crystal & method & remark & result \\
\hline
P$\bar{4}$m2 InGaP$_{2}$(100) [zincblende (110)] on an I$\bar{4}$2d ZnSnAs$_{2}$(110) substrate & r²SCAN+rVV10 with HSE06 band edges & not checked against measurements & valence offset (film less substrate) -0.51 eV; conduction offset (film less substrate) 0.63 eV \\
P3$_{2}$21 SiO$_{2}$(10$\bar{1}$0) on a R$\bar{3}$ ZnSnF$_{6}$(01$\bar{1}$2) substrate & r²SCAN+rVV10 with HSE06 band edges & - & valence offset (film less substrate) 1.16 eV; conduction offset (film less substrate) 2.70 eV \\
Pnma NdBO$_{3}$(101) on a Pca2$_{1}$ ZrO$_{2}$(100) substrate & r²SCAN+rVV10 with HSE06 band edges & 4f levels left out & valence offset (film less substrate) 0.60 eV; conduction offset (film less substrate) 1.53 eV \\
Fm-3m NaF(100) on P2/c InNbO4(010) & r²SCAN+rVV10 with HSE06 band edges & - & valence offset (film less substrate) -2.12 eV; conduction offset (film less substrate) 1.84 eV \\
I$\bar{4}$2m Cu$_{2}$ZnGeSe$_{4}$(101) on a P6$_{3}$/mmc WS$_{2}$(0001) substrate & r²SCAN+rVV10 with HSE06 band edges & - & valence offset (film less substrate) -0.28 eV; conduction offset (film less substrate) -0.99 eV \\
C2/c CaAl$_{4}$O$_{7}$(100) on a P$\bar{4}$m2 InGaP$_{2}$(001) [zincblende (100)] substrate & r²SCAN+rVV10 with HSE06 band edges & - & valence offset (film less substrate) -3.04 eV; conduction offset (film less substrate) 1.06 eV \\
P4/nmm LaCuOSe(100) on an I4/mmm Bi$_{2}$O$_{2}$Se(103) substrate & r²SCAN+rVV10 with HSE06 band edges & - & valence offset (film less substrate) 1.03 eV; conduction offset (film less substrate) 2.71 eV \\
F$\bar{4}$3m SiGe(110) on a F$\bar{4}$3m ZnS(110) substrate & r²SCAN+rVV10 with dielectric-dependent hybrid r²SCAN band edges & not checked against measurements & valence offset (film less substrate) 2.53 eV \\
I-42d AgInS2(101) on I-42d CuGaSe2(101), fit 2 & r²SCAN+rVV10 with HSE06 band edges & not checked against measurements & valence offset (film less substrate) -0.62 eV; conduction offset (film less substrate) -0.53 eV \\
I4/mmm Bi$_{2}$O$_{2}$Se(103) on a P$\bar{4}$m2 Ga$_{2}$AsP(100) [zincblende (110)] substrate & r²SCAN+rVV10 with HSE06 band edges & - & valence offset (film less substrate) -0.801 eV; conduction offset (film less substrate) -1.61 eV \\
Fm$\bar{3}$m NaCl(100) on a Pa$\bar{3}$ PtP$_{2}$(100) substrate & r²SCAN+rVV10 with HSE06 band edges & - & valence offset (film less substrate) -2.26 eV; conduction offset (film less substrate) 2.67 eV \\
Fm$\bar{3}$m PbSe(110) on a Fd$\bar{3}$m Si(110) substrate, fit 2 & r²SCAN+rVV10 with HSE06 band edges & - & valence offset (film less substrate) -0.0805 eV; conduction offset (film less substrate) -0.886 eV \\
P6$_{3}$/mmc WSe$_{2}$(0001) on a P6$_{3}$/mmc TlInS$_{2}$(0001) substrate & r²SCAN+rVV10 with HSE06 band edges & - & valence offset (film less substrate) -0.83 eV; conduction offset (film less substrate) -0.20 eV \\
P6$_{3}$mc CdS(11$\bar{2}$0) on a F$\bar{4}$3m LiZnN(100) substrate & r²SCAN+rVV10 with HSE06 band edges & - & valence offset (film less substrate) -1.42 eV; conduction offset (film less substrate) -1.13 eV \\
I4$_{1}$/a BaWO$_{4}$(101) on a Cmc2$_{1}$ Y$_{3}$GaO$_{6}$(110) substrate & r²SCAN+rVV10 with HSE06 band edges & - & valence offset (film less substrate) -0.92 eV; conduction offset (film less substrate) -0.14 eV \\
Fm$\bar{3}$m LuN(100) on a P$\bar{3}$m1 La$_{2}$O$_{3}$(0001) substrate & r²SCAN+rVV10 with HSE06 band edges & - & valence offset (film less substrate) 2.83 eV; conduction offset (film less substrate) -1.38 eV \\